Computed values

LaCmBr3Cl3 [P-6, hexagonal], +3% uniaxial strain along [11-20] by MVS → net magnetic moment μ 0.88 μ_B/atom
Re3TcC2 [Pmn2_1, orthorhombic] by r²SCAN → net magnetic moment μ 0.00 μ_B/atom
Fe2Co2Al3Si [P4/mmm, tetragonal], -1% uniaxial strain along [001] by r²SCAN → net magnetic moment μ 0.21 μ_B/atom
NiFe3O6 [Cmmm] by MS0 (remark: not the ground state) → net magnetic moment μ 0.73 μ_B/atom
CeOsSi3 [I4mm, tetragonal] by r²SCAN → net magnetic moment μ 0.00 μ_B/atom
epsilon-Fe3N, spins 90° spiral by PBEsol → net magnetic moment μ 0.00 μ_B/atom; vs observed: Fe3N (P6322): saturation moment per atom = 1.51 μB (average per Fe atom)
ScAsTe3 [R3m, rhombohedral] by HSE06+D3 → net magnetic moment μ 0.00 μ_B/atom
Gd3AlC [Pm-3m], -1.2% biaxial strain in the (001) plane by PBEsol → net magnetic moment μ 4.25 μ_B/atom
Pd11Ag24Sb [Cm, monoclinic] by r²SCAN → net magnetic moment μ 0.00 μ_B/atom
K2ZrGe2O7 [C2/c, monoclinic] by r2SCAN+rVV10 → net magnetic moment μ 0.00 μ_B/atom
C4H10Br2CuN10 [P-1, triclinic], at 8 GPa by PBEsol+SOC → net magnetic moment μ 0.04 μ_B/atom
Zr6ON [R-3, rhombohedral] by r²SCAN → net magnetic moment μ 0.00 μ_B/atom
VHf2SSe5 [Cm, monoclinic], on the lattice of VPt2SSe5 by rev-vdW-DF2 → net magnetic moment μ 0.13 μ_B/atom
MnIrPt6 [C2/m, monoclinic] by r²SCAN → net magnetic moment μ 0.00 μ_B/atom
EuYCuSeS2 [Cmcm, orthorhombic] by r²SCAN → net magnetic moment μ 1.17 μ_B/atom
In5Ge4Se14 [C2/m, monoclinic] by r2SCAN+rVV10 → net magnetic moment μ 0.00 μ_B/atom
CaMn2P2 [P2_1/m, monoclinic] by PBEsol+SOC (remark: doubtful) → net magnetic moment μ 0.35 μ_B/atom
DyAl3C3 [Pbca, orthorhombic] by r2SCAN+rVV10 (remark: 4f moments left out) → net magnetic moment μ 0.00 μ_B/atom
Na2Fe2OSe2 [I4/mmm] by r²SCAN → net magnetic moment μ 0.00 μ_B/atom
BaYNb6Cl18 [R3, rhombohedral] by r²SCAN → net magnetic moment μ 0.04 μ_B/atom
AmCl2 [P2_1/c, monoclinic] by HISS → net magnetic moment μ 2.33 μ_B/atom
GaCrSe3 [Pnma, orthorhombic] by r²SCAN → net magnetic moment μ 0.00 μ_B/atom
BaNiScTe3 [C2/m] by r2SCAN+rVV10 → net magnetic moment μ 0.00 μ_B/atom
Ca2LaMoO6 [P-1] by r2SCAN+U → net magnetic moment μ 0.00 μ_B/atom